Simulation summary

Task: estimate the r²SCAN+rVV10 result for C₁₆H₁₆BrNO₃ in P-1, No. 2.
Answer: V_zz(N) -8.63 ×10²¹ V/m², (V_xx − V_yy)/V_zz at the N site 0.10, N quadrupolar coupling constant C_Q (absolute value) 4.26 MHz, highest nuclear quadrupole resonance frequency of nitrogen 3.30 MHz, V_zz(Br) 71.7 ×10²¹ V/m² and (V_xx − V_yy)/V_zz at the Br site 0.07

Q: What does r²SCAN give for Li₃Pd₄Ga₂ in P-3m1, No. 164?
A: The nearest-neighbour Li–Pd distance is 2.56 angstrom, the nearest-neighbour Pd–Ga distance is 2.57 angstrom and the closest Li–Li contact distance is 2.58 angstrom.

Q: What does r²SCAN with HSE06 band edges give for a rhodium-on-yttrium antisite (RhY) in La₂YRhO₆ in P2₁/c, No. 14 (remark: further charges may be stable)?
A: The PL FWHM (300 K, hole capture, initial charge -1) is 0.48 eV.

Task: estimate the PET-OMat-S (machine-learned potential) result for NbRhCuIn in F-43m, No. 216.
Answer: E_f -0.20 eV/atom